Simulation summary

Calculations on strontium metaphosphate (P21/c, monoclinic) (T = 300 K) with DFT (r2SCAN) yield a κL,a of 2.7 W m-1 K-1, a κL along b of 1.2 W m-1 K-1 and a lattice thermal conductivity along the c axis of 1.5 W m-1 K-1.